Simulation summary

crystal	symmetry	functional	result
SiV5	Cmmm, #65	r2SCAN	unit cell volume (12 atoms) 156.2 Å³
In2GaAs3	I-4m2	PBE+D3	unit-cell volume 322.7 Å³; number of formula units Z 2
HfRuY4	P4/mmm, #123	r2SCAN+rVV10	cell volume V 161.5 Å³; number of formula units Z 1
LaAg2Al2	I4/mmm	LDA	unit-cell volume (10 atoms) 203.4 Å³; volume per atom 20.34 Å³
zirconium digermanide (ZrGe2)	Cmcm, #63	PBE	volume of the unit cell 221.6 Å³; number of formula units Z 4
Rh2W	Cmcm, #63	LDA	unit cell volume 166.0 Å³; number of atoms in the cell 12; volume per atom 13.83 Å³
Al4CuGe2Y	R-3m, #166	r2SCAN	unit cell volume (hexagonal axes) 449.9 Å³; number of atoms in the cell 24; volume per atom 18.74 Å³
Al2F6KO6RbTa2	Cm, #8	r2SCAN	unit-cell volume 518.0 Å³; number of formula units Z 2; volume per atom 14.39 Å³
ordered Sn0.375Ge0.25Si0.375	P3m1, #156	PBEsol	cell volume 205.6 Å³; number of atoms in the cell 8
Br3H3S3TiZr2	Cm, #8	r2SCAN+D3(BJ)	volume of the conventional unit cell 412.7 Å³; number of formula units Z 2; volume per atom 17.19 Å³
Li4Ni3O16P4Sn	Pm, #6	r2SCAN+U+rVV10	unit-cell volume (Z = 1) 296.0 Å³
D023 hafnium trialuminide	-	PBE+D3	unit cell volume 265.4 Å³; number of atoms in the cell 16; volume per atom 16.59 Å³
Cu4W	I4/m, #87	r2SCAN	unit cell volume 124.0 Å³; number of atoms in the cell 10
AlH6KRu	P312, #149	HSE06	unit-cell volume 102.3 Å³; number of formula units Z 1; volume per atom 11.36 Å³
copper (Cu)	Fm-3m, #225	GFN1-xTB (tight binding)	cell volume V 55.91 Å³; number of atoms in the cell 4; volume per atom 13.98 Å³
CoSbSc4	C2/c, #15	PBEsol	volume of the conventional unit cell 502.8 Å³; number of formula units Z 4